DFT results

Crystal  Symmetry  Method  Remark  Result
tungsten diselenide  P6̄m2, #187  DFT (r2SCAN)  signs depend on the cell's orientation  second-harmonic coefficient (d22) 5.70 pm/V
zinc oxide  R3m, #160  DFT (r2SCAN)  signs depend on the cell's orientation  second-harmonic coefficient (d33) -23.8 pm/V; second-harmonic coefficient (d31) 10.1 pm/V; second-harmonic coefficient (d22) -5.16 pm/V
KCa₄(BO₃)₃  Ama2, #40  DFT (r2SCAN)  signs depend on the cell's orientation  second-harmonic coefficient (d32) -0.61 pm/V; second-harmonic coefficient (d33) 0.29 pm/V; second-harmonic coefficient (d31) 0.27 pm/V
C₅H₉ErN₂O₈  C222₁, #20  DFT (r2SCAN)  signs depend on the cell's orientation  second-harmonic coefficient (d14) 0.30 pm/V